{"compound": "EuAg2SnSe4 (europium silver tin selenide)", "space_group": "I222", "system": "119Sn Mössbauer resonance", "method": "r2SCAN+rVV10", "Sn Mössbauer isomer shift with respect to CaSnO3 or SnO2 [mm/s]": 1.65, "nuclear quadrupole splitting of Sn [mm/s]": -0.11, "EFG V_zz (Sn) [×10²¹ V/m²]": 1.30, "EFG asymmetry parameter η at the Sn site": 0.45}
{"compound": "YScZn2Sn2 intermetallic", "space_group": "P63/mmc", "system": "119Sn Mössbauer resonance", "method": "DFT-r2SCAN", "Sn Mössbauer isomer shift with respect to CaSnO3 or SnO2 [mm/s]": 1.71, "nuclear quadrupole splitting of Sn [mm/s]": 0.22, "EFG V_zz (Sn) [×10²¹ V/m²]": -2.66, "EFG asymmetry parameter η at the Sn site": 0.00}